* P21/c MoO2(010) on R-3m Bi2Se3(0001): r²SCAN+rVV10 (remark: this method failed a lab check: work of separation) ideal work of separation (W_sep) 0.22 J/m²
* AgPb(BF4)F2 (P1, No. 1): r²SCAN shifted to the HSE06 gap with spin–orbit coupling static refractive index n(0) 1.60, ε∞ 2.56, 589 nm refractive index 1.62, long-wavelength Δn 0.039, refractive-index anisotropy at 589 nm 0.045, Abbe number Vd 42
* ScHfW4 (F-43m, No. 216): DFT-r2SCAN elastic constant C11 301 GPa, elastic constant C12 167 GPa, elastic constant C44 97.0 GPa
* CsLiBeBr4 (P2_1/m, No. 11): r²SCAN+rVV10 effective electron mass in the b direction 0.33 m_0, me* at 17° from the ab-plane normal 0.35 m_0, electron effective mass at 17° from the a axis 0.36 m_0
* WP4O12 (C2/c, No. 15): r²SCAN+U formation energy relative to the convex hull 10 meV atom⁻¹, density 3.57 g cm⁻³
* ThGe (100) (Fm-3m) deposited on TaP (001) (I4_1md): r²SCAN+rVV10 minimum distance across the interface d_min 2.61 Å, work function of ThGe minus that of TaP -0.758 eV
* Na3CrH6 (R-3, No. 148): DFT-r2SCAN site-resolved magnetic moment (Cr) 2.10 μ_B
* LiInSnTe3Se (P1, No. 1): DFT-r2SCAN softest optical mode frequency at q = 0 (negative if unstable) 45.17 cm^-1